We ran r²SCAN+rVV10 on CrAsSe3 in #62 and found that its rms displacement at 298 K (Se, a) is 0.119 Å, its rms displacement at 298 K (Se, b) is 0.088 Å and its rms displacement at 298 K (Se, c) is 0.108 Å. When Y3Au2Sn4 in #12 is calculated with r2SCAN meta-GGA, the states at the Fermi level per eV per atom of its element (Y 4d) is 0.75, the states at the Fermi level per eV per atom of its element (Au 5d) is 0.065, the states at the Fermi level per eV per atom of its element (Sn 5s) is 0.028 and the states at the Fermi level per eV per atom of its element (Sn 5p) is 0.20. We ran r2SCAN meta-GGA on Zr3NiIrPtAl3 in #174 and found that its mean Bader basin volume (Zr) is 13.6 Å³, its mean Bader basin volume (Ni) is 25.0 Å³, its mean Bader basin volume (Ir) is 28.8 Å³, its mean Bader basin volume (Pt) is 28.6 Å³ and its mean Bader basin volume (Al) is 9.9 Å³. When ordered WSe0.5S1.5 in #6 is calculated with HSE06+SOC, the undoped conductivity over relaxation time (900 K) is 0.0012 ×10¹⁸ per Ω m s. We ran r2SCAN meta-GGA on MnAg3Au12 in P4/mmm and found that its formation energy is -0.10 eV/atom. We ran DFT-LDA on neutral H at an interstitial site (H_i) in Na2CaSnBr6 in #146 (30-atom cell, from the pure elements) (remark: doubtful: it includes the strain energy of another functional's geometry) and found that its formation energy is 1.70 eV. We ran PET-OMAD-S+D3(BJ) (machine-learned potential) on B2GaAl2N5 in #119 and found that its lowest optical phonon at the zone centre (negative if imaginary) is 159.9 cm⁻¹. When electrons in Cu6SnWS8 in F-43m is calculated with r²SCAN+SOC (remark: The undoped crystal's own electrons and holes change the coefficient by 10 μV/K or more up to 10¹⁸ per cm³ at 900 K, and the second set's often at heavier doping and lower temperature too. Those values hang on the gap, and on giving electrons and holes the same relaxation time. r2SCAN usually makes a gap too narrow. HSE06 gives these bands a gap of 1.60 eV), the highest power factor over relaxation time (300 K) is 4.6 ×10¹⁰ W/(m K² s), the highest power factor over relaxation time (600 K) is 7.3 ×10¹⁰ W/(m K² s) and the highest power factor over relaxation time (900 K) is 11 ×10¹⁰ W/(m K² s).